First-principles data

Compound, Space group, Method, Result
tetragonal CsLi2Ca2Br7, I4/mmm, r2SCAN+rVV10, Li–Br nearest-neighbor distance 2.78 Å; Ca–Br nearest-neighbor distance 2.82 Å; Cs–Br nearest-neighbor distance 3.99 Å
orthorhombic Y6Rh5Ga, Immm, DFT (r2SCAN), Y–Rh nearest-neighbor distance 2.95 Å; Y–Ga nearest-neighbor distance 3.01 Å
tetragonal Ba2MgIn3Al4, P-4m2, DFT (r2SCAN), In–Al nearest-neighbor distance 2.76 Å; Mg–Al nearest-neighbor distance 2.86 Å; Ba–In nearest-neighbor distance 3.61 Å
trigonal Ba2RhZn6, P-3m1, DFT (r2SCAN), Rh–Zn nearest-neighbor distance 2.52 Å; Ba–Zn nearest-neighbor distance 3.36 Å
monoclinic PaTe2Cl2, C2/m, r2SCAN+rVV10, Pa–Cl nearest-neighbor distance 2.73 Å; first-neighbor distance r(Te–Te) 2.88 Å
triclinic C15H14BrN3O2S, P-1, r2SCAN+rVV10, C–S nearest-neighbor distance 1.69 Å; C–Br nearest-neighbor distance 1.90 Å
Ca2LaAu2, Pmmn, DFT (r2SCAN), Ca–Au nearest-neighbor distance 3.09 Å; La–Au nearest-neighbor distance 3.11 Å
trigonal Y2ScP3, P-3m1, DFT (r2SCAN), Sc–P nearest-neighbor distance 2.71 Å; Y–P nearest-neighbor distance 2.82 Å
CsCl-type LiAg, -, DFT (r2SCAN), Li–Ag nearest-neighbor distance 2.72 Å
HgNpGeI6, P312, r2SCAN+rVV10, Ge–I nearest-neighbor distance 2.99 Å; Np–I nearest-neighbor distance 3.01 Å; Hg–I nearest-neighbor distance 3.49 Å
monoclinic Cu2VO3(PO4), Cm, DFT (r2SCAN), P–O nearest-neighbor distance 1.52 Å; V–O nearest-neighbor distance 1.67 Å; Cu–O nearest-neighbor distance 1.88 Å
tetragonal Li2PaPd5, I4/mmm, DFT (r2SCAN), Li–Pd nearest-neighbor distance 2.61 Å; Pa–Pd nearest-neighbor distance 2.85 Å; first-neighbor distance r(Pd–Pd) 2.85 Å
tetragonal CoRuGa2, P4/mmm, DFT (r2SCAN), Co–Ga nearest-neighbor distance 2.55 Å; Ru–Ga nearest-neighbor distance 2.55 Å
tetragonal SrYSb, I4/mmm, r2SCAN+rVV10, Y–Sb nearest-neighbor distance 3.26 Å; Sr–Sb nearest-neighbor distance 3.40 Å
monoclinic RbEr(SeO3)Cl2, P21/c, DFT (r2SCAN), Se–O nearest-neighbor distance 1.67 Å; Er–O nearest-neighbor distance 2.26 Å; Er–Cl nearest-neighbor distance 2.61 Å; Rb–O nearest-neighbor distance 3.00 Å
rhombohedral NiSi(BO3)2, R-3, r2SCAN+U, B–O nearest-neighbor distance 1.38 Å; Si–O nearest-neighbor distance 1.79 Å; Ni–O nearest-neighbor distance 2.10 Å